Simulation summary

[PET-OMAD-S (machine-learned potential)] Rb2NaKH4 (Cmmm, No. 65): volume = 22 Å³ per atom